Calculated properties

We ran Boltzmann equation in the hybrid HSE06, with Cu's mass set to 127.1 on CuGd$_{2}$RbS$_{4}$ (#63) (temperature: 300, mass of: Cu, mass: 127.1) and found that its average fractional linewidth Γ/ω at T = 300 K from the HSE06 phonon BTE with a fictitious mass for one atomic species is 2.46 %, its wave-like tunneling fraction of κ$_{L}$ at 300 K from the HSE06 Boltzmann transport equation with one element's atomic mass altered is 5.90 %, its HSE06-BTE ratio of four-phonon to total scattering for heat-conducting modes at T = 300 K, with the mass of one atomic species altered is 10.8 % and its κ$_{L}$-weighted median phonon MFP at 300 K (HSE06 BTE, one element's atomic mass modified) is 35.1 nm.